DFT results

PBEsol predicts that cubic LaAgZn2 in Fm-3m, #225 has a unit cell volume of 318.2 Å³ and a number of formula units Z of 4.